Co2 Pb1 Rh1 Y2 in C2/m, No. 12; DFT (PBEsol); wavenumber of the lowest-lying optical phonon at the Brillouin zone centre (negative if imaginary): -32.64 cm^-1
Co1 La1 O6 Ru1 Sr1 in Pc, No. 7, 99Ru Mössbauer effect; r2SCAN meta-GGA; chemical isomer shift of Ru relative to ruthenium metal: -0.01 mm/s; e²qQ for Ru: 0.12 mm/s; EFG tensor eigenvalue Vzz for Ru: 1.57 ×10²¹ V/m²; ηQ(Ru): 0.17
K1 P2 Sn2 in R3̄m, No. 166; r2SCAN+rVV10; number of electrons in occupied 3p states per K atom: 6.0; EF-referenced center of mass of the occupied K 3p partial DOS: -14.45 eV; number of electrons in occupied 5s states per Sn atom: 1.5; EF-referenced center of mass of the occupied Sn 5s partial DOS: -6.91 eV; number of electrons in occupied 5p states per Sn atom: 2.3; number of electrons in occupied 3p states per P atom: 3.9
As2 Au3 Cs1 Rb2 in R3̄m, No. 166; HSE06 hybrid DFT; computed max. energy gap near EF: 1.769 eV; computed energy gap between occupied and unoccupied states: 1.769 eV
Cu3AgCl4 in I-42m, -1.6% biaxial strain in the (001) plane; HSE06 hybrid DFT (remark: without LO-TO splitting); highest optical phonon frequency at Γ: 228 cm^-1
Ba3 Mo2 O9 Ti1 in C2, No. 5; r2SCAN+U and PBEsol+U; stiffness matrix element C44: 100 GPa; stiffness matrix element C55: 106 GPa; stiffness matrix element C66: 97.4 GPa; stiffness matrix element C15: 12.1 GPa; stiffness matrix element C25: -3.5 GPa; stiffness matrix element C35: 4.4 GPa
Ca2 Pt3 Si4 V1 in P4̄m2, No. 115; r2SCAN meta-GGA; density of states at the Fermi level: 0.47 per eV per atom
Cr2 Sc1 Zn1 in Pmma, No. 51; r2SCAN meta-GGA; magnetic moment per atom: 0.00 μB per atom